[PBEsol+DMFT] Ta₂TiSiC₄ [P3m1], (101̄0) biaxial strain, ε = -2%: largest lasting moment of a d shell in the paramagnet = 0.078 μB, largest instantaneous moment of a d shell = 1.482 μB, mass enhancement of the quasiparticles = 1.042